| formula | space group | case | method | remark | result |
|---|---|---|---|---|---|
| K3AlO3 | C2/m | electrons | HSE06+SOC | - | S at carrier concentration 1e+18 cm⁻³ and T = 600 K -482 uV/K; S at carrier concentration 1e+19 cm⁻³ and T = 600 K -286 uV/K; S at carrier concentration 1e+20 cm⁻³ and T = 600 K -115 uV/K |
| Tl₂SnF₆ (thallium tin fluoride) | P3̄m1 | free carriers (electrons) | r2SCAN+SOC | - | S at carrier concentration 1e+18 cm⁻³ and T = 600 K -583 uV/K; S at carrier concentration 1e+19 cm⁻³ and T = 600 K -386 uV/K; S at carrier concentration 1e+20 cm⁻³ and T = 600 K -198 uV/K; S at carrier concentration 1e+21 cm⁻³ and T = 600 K -68 uV/K |
| CdHg₂TeSe₂ | Cmc2₁ | p-type conduction | HSE06+SOC | - | S at carrier concentration 1e+18 cm⁻³ and T = 600 K 16 uV/K; S at carrier concentration 1e+19 cm⁻³ and T = 600 K 358 uV/K; S at carrier concentration 1e+20 cm⁻³ and T = 600 K 189 uV/K; S at carrier concentration 1e+21 cm⁻³ and T = 600 K 63 uV/K |
| Zn₂SiSe₄ | I4̄2m | free carriers (electrons) | HSE06+SOC | - | S at carrier concentration 1e+18 cm⁻³ and T = 600 K -396 uV/K; S at carrier concentration 1e+19 cm⁻³ and T = 600 K -208 uV/K; S at carrier concentration 1e+20 cm⁻³ and T = 600 K -75 uV/K |
| AgBiTe₂ (silver bismuth telluride) | R3̄m | p-type conduction | HSE06+SOC | - | S at carrier concentration 1e+18 cm⁻³ and T = 600 K 33 uV/K; S at carrier concentration 1e+19 cm⁻³ and T = 600 K 111 uV/K; S at carrier concentration 1e+20 cm⁻³ and T = 600 K 241 uV/K; S at carrier concentration 1e+21 cm⁻³ and T = 600 K 98 uV/K |
| Fe2P-type Pd₂Si | - | p-type conduction | HSE06+SOC | - | S at carrier concentration 1e+18 cm⁻³ and T = 600 K 10 uV/K; S at carrier concentration 1e+19 cm⁻³ and T = 600 K 10 uV/K; S at carrier concentration 1e+20 cm⁻³ and T = 600 K 10 uV/K; S at carrier concentration 1e+21 cm⁻³ and T = 600 K 10 uV/K |
| CaSn4Se5 | Immm | holes | r2SCAN+SOC | The undoped crystal's own electrons and holes change the coefficient by 10 μV/K or more up to 10¹⁸ per cm³ at 300 K, up to 10¹⁹ at 600 K and up to 10¹⁹ at 900 K, and the second set's often at heavier doping and lower temperature too. Those values hang on the gap, and on giving electrons and holes the same relaxation time. r2SCAN usually makes a gap too narrow. HSE06 gives these bands a gap of 0.23 eV | S at carrier concentration 1e+18 cm⁻³ and T = 600 K 78 uV/K; S at carrier concentration 1e+19 cm⁻³ and T = 600 K 174 uV/K; S at carrier concentration 1e+20 cm⁻³ and T = 600 K 114 uV/K |
| RuB2 | Pmmn | holes | r2SCAN+SOC | The undoped crystal's own electrons and holes change the coefficient by 10 μV/K or more up to 10²¹ per cm³ at 300 K, up to 10²¹ at 600 K and up to 10²¹ at 900 K, and the second set's often at heavier doping and lower temperature too. Those values, of which some even have their sign reversed, hang on the overlap, and on giving electrons and holes the same relaxation time. r2SCAN can close a real gap. HSE06 gives these bands no gap | S at carrier concentration 1e+18 cm⁻³ and T = 600 K -1 uV/K; S at carrier concentration 1e+19 cm⁻³ and T = 600 K -1 uV/K; S at carrier concentration 1e+20 cm⁻³ and T = 600 K -1 uV/K; S at carrier concentration 1e+21 cm⁻³ and T = 600 K 1 uV/K |
| AlAgSeS | I2₁2₁2₁ | p-type conduction | HSE06+SOC | - | S at carrier concentration 1e+18 cm⁻³ and T = 600 K 763 uV/K; S at carrier concentration 1e+19 cm⁻³ and T = 600 K 564 uV/K; S at carrier concentration 1e+20 cm⁻³ and T = 600 K 369 uV/K; S at carrier concentration 1e+21 cm⁻³ and T = 600 K 184 uV/K |
| Cd2ZnTe2Se | Cmc21 | holes | r2SCAN+SOC | - | S at carrier concentration 1e+18 cm⁻³ and T = 600 K 558 uV/K; S at carrier concentration 1e+19 cm⁻³ and T = 600 K 364 uV/K; S at carrier concentration 1e+20 cm⁻³ and T = 600 K 193 uV/K; S at carrier concentration 1e+21 cm⁻³ and T = 600 K 63 uV/K |
| YBiO₃ (yttrium bismuth oxide) | C2/m | p-type conduction | r2SCAN+SOC | - | S at carrier concentration 1e+18 cm⁻³ and T = 600 K 728 uV/K; S at carrier concentration 1e+19 cm⁻³ and T = 600 K 529 uV/K; S at carrier concentration 1e+20 cm⁻³ and T = 600 K 331 uV/K; S at carrier concentration 1e+21 cm⁻³ and T = 600 K 137 uV/K |
| Ga₂BaAs₂O₇ | R32 | free carriers (electrons) | r2SCAN+SOC | - | S at carrier concentration 1e+18 cm⁻³ and T = 600 K -728 uV/K; S at carrier concentration 1e+19 cm⁻³ and T = 600 K -530 uV/K; S at carrier concentration 1e+20 cm⁻³ and T = 600 K -331 uV/K; S at carrier concentration 1e+21 cm⁻³ and T = 600 K -134 uV/K |